First-principles data

Mo<sub>5</sub>W [Cmmm, #65] by r2SCAN+SOC -> unit cell volume 188.3 Å³, number of formula units Z 2
Cu<sub>3</sub>FeGaO<sub>9</sub>Rh<sub>3</sub> [P3m1, #156] by r2SCAN+U -> unit cell volume 194.6 Å³, number of formula units Z 1